At the DFT (LDA) level, rhombohedral platinum cobalt silicide PtCo₃Si₄ [R3] shows a cell volume (hexagonal axes, Z = 3) of 271.1 Å³ and a volume per atom of 11.30 Å³.

At the DFT-PBEsol level, tetragonal magnesium zirconium nitride MgZrN₂ [I4₁/amd] shows a cell volume (Z = 4) of 180.6 Å³.

At the DFT-HSE06 level, Ir2Ni2GeSi [P4mm] shows a cell volume of 75.37 Å³, a number of atoms in the cell of 6 and a volume per atom of 12.56 Å³.

At the rev-vdW-DF2 level, rhombohedral LaH₂I [R3̄m] shows a cell volume (hexagonal axes, Z = 6) of 492.4 Å³.

According to DFT-PBEsol, Hf₂PbC MAX phase has a cell volume of 140.5 Å³ and a number of atoms in the cell of 8.

At the DFT-r2SCAN level, monoclinic NdTb₃Zn₂ intermetallic [P2₁/m] shows a cell volume (12 atoms) of 316.1 Å³.

At the DFT (LDA) level, monoclinic CuAl₅ intermetallic [C2/m] shows a cell volume (12 atoms) of 178.4 Å³.

According to DFT-r2SCAN, tetragonal calcium copper gallium silicide Ca₂Cu₄Ga₃Si [P4̄m2] has a cell volume (Z = 1) of 170.4 Å³.

According to DFT-PBE, orthorhombic In₃P₂As [C222] has a cell volume (24 atoms) of 658.9 Å³.

According to HSE06+D3(BJ), trigonal zirconium tin telluride ZrSnTe₄ [P3m1] has a cell volume (6 atoms) of 176.0 Å³.

At the MACE-MPA-0 (machine-learned potential) level, tetragonal ScPd₄ZnGa₂ intermetallic [P4/mmm] (remark: doubtful: it relaxed to a cell whose proportions differ from the given one's by over 8%) shows a cell volume (Z = 1) of 124.1 Å³.

At the PET-OMAD-S (machine-learned potential) level, rhombohedral ZnIn₄P₄S [R3m] shows a cell volume (hexagonal axes, 30 atoms) of 730.4 Å³ and a volume per atom of 24.35 Å³.

According to rVV10, orthorhombic lead tin sulfide PbSnS₂ [Amm2] has a cell volume of 208.8 Å³ and a number of formula units Z of 2.

At the MACE-MPA-0 (machine-learned potential) level, tetragonal zirconium silicide Zr₂Si [I4/mcm] shows a cell volume (Z = 4) of 232.1 Å³.

At the DFT-r2SCAN level, Ta2Nb2SiC2 [R3m] shows a cell volume (hexagonal axes, 21 atoms) of 294.8 Å³.

According to PET-OMAD-S (machine-learned potential), rhombohedral GeSiCSn [R3m] has a cell volume (hexagonal axes) of 426.3 Å³, a number of formula units Z of 6 and a volume per atom of 17.76 Å³.